We ran r2SCAN+rVV10 on the BiTeCl/TeO2 vdW heterojunction and found that its areal binding energy is 11.2 meV Å⁻², its d_int is 2.99 Å and its interface dipole potential step is -0.0114 eV.
We ran r2SCAN+rVV10 on the PbI2/SnS vdW heterojunction and found that its areal binding energy is 12.18 meV Å⁻², its d_int is 3.561 Å and its interface dipole potential step is -0.073 eV.